Computed values

Task: estimate the DFT (r2SCAN) result for CaNiCuSi (No. 160).
Answer: resistivity–mean free path product along the worst axis 69.8 ×10⁻¹⁶ Ω m²